Compound & Symmetry & Functional & Result \\
\hline
Al2Cu & P-3m1 & MS1 & unit cell volume (6 atoms) 86.75 Å³ \\
monoclinic Ge$_5$Si$_2$C$_5$ & Pm & DFT-PBEsol & unit cell volume (Z = 1) 157.9 Å³ \\
monoclinic Y$_7$Cu$_{16}$TaO$_{32}$ & C2 & r2SCANh & cell volume 1189 Å³; number of formula units Z 2 \\
orthorhombic Co$_6$AgAl$_2$ & Fmmm & PET-OMat-S (machine-learned potential) & unit cell volume (Z = 4) 437.4 Å³ \\